Within r²SCAN, Mg<sub>2</sub>CdS<sub>3</sub> in Fdd2 is found to have a constant-volume temperature coefficient of the bandgap at room temperature of -0.78 meV/K, a zero-point vibrational correction to the bandgap without lattice expansion of -183 meV and a phonon-induced band gap shift at room temperature (fixed lattice, including zero-point motion) of -351 meV.
Within r²SCAN, β-Ga2O3 in C2/m is found to have a constant-volume temperature coefficient of the bandgap at room temperature of -0.64 meV/K, a zero-point vibrational correction to the bandgap without lattice expansion of -480 meV and a phonon-induced band gap shift at room temperature (fixed lattice, including zero-point motion) of -579 meV.
Within r²SCAN, magnesium hafnate in R3c is found to have a lattice dilation term of the bandgap temperature coefficient at room temperature of -0.09 meV/K, a lattice expansion contribution to the zero-point renormalization of the band gap of -34 meV and a band gap shift at room temperature due to zero-point and thermal lattice expansion of -47 meV.
strontium orthogermanate in P2<sub>1</sub>/c was studied in r²SCAN, where its temperature coefficient of the band gap at room temperature equals -1.62 meV/K, its zero-point renormalisation (ZPR) of E<sub>g</sub> equals -824 meV, its band gap renormalization at room temperature equals -1133 meV, its band gap shift ΔE<sub>g</sub> at room temperature relative to 0 K equals -309 meV and its average electronic contribution to the dielectric constant equals 3.20.